DFT results

[r2SCAN shifted to the HSE06 gap] Bi4Ni4Zr2Hf (space group I-42m, tetragonal): computed absorption threshold measured from the band-gap energy = 0.73 eV, E_onset (direct absorption, α = 10/μm) = 1.54 eV, α_direct at λ = 589 nm = 53 per μm, limiting efficiency of a 0.5-micrometre-thick solar cell based on the direct absorption spectrum = 9.0 %
[r2SCAN+rVV10 shifted to the HSE06 gap] MgAgTlSe2 (space group Cmme, orthorhombic): computed absorption threshold measured from the band-gap energy = 0.27 eV, E_onset (direct absorption, α = 10/μm) = 3.01 eV, α_direct at λ = 589 nm = 0.99 per μm, limiting efficiency of a 0.5-micrometre-thick solar cell based on the direct absorption spectrum = 17.1 %